crystal & symmetry & system & method & result \\
\hline
C$_4$Cl$_3$CoO$_4$Si & R3, rhombohedral & +0.75% uniaxial strain along [11-20] & HSE06+BSE & E$_X$ (lowest bright state) 3.096 eV; refractive index n at 589 nm with electron-hole interaction 1.793 \\
ruthenium tetraoxide (RuO$_4$) & C2/c, monoclinic & - & G0W0+BSE & E$_X$ (lowest bright state) 3.740 eV \\
CaRhO$_6$Br & P312, trigonal & -1.2% biaxial strain in the (0001) plane & HSE06+BSE & E$_X$ (lowest bright state) 2.124 eV \\
C$_{10}$H$_{14}$O$_4$Pt & P$\bar{1}$, triclinic & - & HSE06+BSE & E$_X$ (lowest bright state) 2.912 eV \\
Na$_2$LiRhH$_6$ & P$\bar{3}$m1, trigonal & - & HSE06+BSE & E$_X$ (lowest bright state) 3.634 eV; refractive index n at 589 nm with electron-hole interaction 2.063 \\
P2-sodium cobalt oxide & P6$_3$/mmc, hexagonal & - & HSE06+BSE & E$_X$ (lowest bright state) 3.617 eV \\